First-principles data

| formula | symmetry | case | theory | E_vac − E_VBM [eV] |
|---|---|---|---|---|
| ordered AgTe0.5S1.5(010) slab | Cmc21 | terminated by Ag2S2 over S, from the bulk band edges | r²SCAN+rVV10 | 6.1 |
| B2AsP(100) slab | P-4m2 | terminated by BP over BAs, from the bulk band edges | r2SCAN | 5.4 |